| Formula | Space group | Case | Theory | Remark | Result |
|---|---|---|---|---|---|
| Sn9Si2C | P3m1 | -2.4% uniaxial strain along [1-100] | PBEsol | - | density of states within about 0.4 eV of the Fermi level 0.238 states/eV per atom; energy relative to the unstrained cell 2.732 meV/atom; uniaxial stress, positive in tension -1.368 GPa |
| RuAl$_{6}$ | Cmcm | - | OFR2 | - | density of states within about 0.4 eV of the Fermi level 0.276 states/eV per atom |
| GdCo3B2 | P6/mmm | - | WC | - | density of states within about 0.4 eV of the Fermi level 0.630 states/eV per atom; spin polarisation near the Fermi level 4.61 %; largest spin moment on one atom 6.925 μB |
| BaBi4O6Br2 | I4/mmm | Cl substituting for O (next to 2 Bi), 1 in 12 | OFR2 | doubtful | density of states within about 0.4 eV of the Fermi level 0.088 states/eV per atom |
| Ti$_{2}$WNb$_{2}$C$_{5}$ | R3m | Hf$_{\mathrm{Nb}}$ defect (site 2 of 2), substitution level 1/8 | r2SCAN | doubtful: the cells may differ in a second way, such as a distortion that only some of them made, so their differences needn't come from the stated change | density of states within about 0.4 eV of the Fermi level 0.283 states/eV per atom |
| TlPdF$_{3}$ | Pm-3m | - | SCAN | - | density of states within about 0.4 eV of the Fermi level 0.281 states/eV per atom |
| Hf$_{2}$ZrIn$_{4}$ | P4/mbm | - | PBEsol | - | density of states within about 0.4 eV of the Fermi level 0.692 states/eV per atom; energy of mixing from Hf3In4 and Zr3In4 in the P4/mbm structure 14.41 meV/atom |
| Ag$_{3}$AuSb$_{4}$Te$_{4}$ | P-1 | P-1-ordered, unlike-pair fraction 50% | HSE12s | - | density of states within about 0.4 eV of the Fermi level 0.237 states/eV per atom |
| Mg$_{2}$Y$_{3}$Au$_{3}$Zn | Cm | - | r2SCAN | - | density of states within about 0.4 eV of the Fermi level 0.683 states/eV per atom |
| CaHf$_{2}$Ni$_{9}$ | C2/m | Pt$_{\mathrm{Ni}}$ defect (site 2 of 3), substitution level 1/27 | PBEsol | - | density of states within about 0.4 eV of the Fermi level 1.054 states/eV per atom; spin polarisation near the Fermi level -5.07 %; largest spin moment on one atom 0.085 μB |
| CaPtN | P4$_{2}$/mmc | V$_{\mathrm{Ca}}$ (q = 0) defect, 24 atoms per supercell | HSE06 | doubtful | density of states within about 0.4 eV of the Fermi level 0.261 states/eV per atom |
| Ge$_{3}$Sb$_{2}$SeTe$_{5}$ | P1 | Al$_{\mathrm{Ge}}$ defect (site 2 of 3), substitution level 1/9 | LDA | - | density of states within about 0.4 eV of the Fermi level 0.284 states/eV per atom |
| La$_{2}$RuPt$_{3}$As$_{4}$ | P-4m2 | V$_{\mathrm{As}}$ (q = 0) defect (site 2 of 3), 30 atoms per supercell | SCAN+rVV10 | - | density of states within about 0.4 eV of the Fermi level 0.555 states/eV per atom |
| Zr2Ti2Ru3N7 | R3m | - | HSE06 | - | density of states within about 0.4 eV of the Fermi level 0.210 states/eV per atom |
| YScNb$_{2}$Si$_{2}$ | Ima2 | - | HSE06 | - | density of states within about 0.4 eV of the Fermi level 0.626 states/eV per atom |
| BaSrZrTaO$_{6}$ | P4$_{2}$/mmc | - | LDA | - | density of states within about 0.4 eV of the Fermi level 0.191 states/eV per atom |